Task: estimate the DFT (PBEsol) result for Ti4AlBi [C2/m].
Answer: volume of the conventional unit cell (12 atoms) 210.3 Å³

Task: estimate the r2SCAN+rVV10 result for FeScSe3 [I41/amd].
Answer: volume of the conventional unit cell (Z = 16) 1868 Å³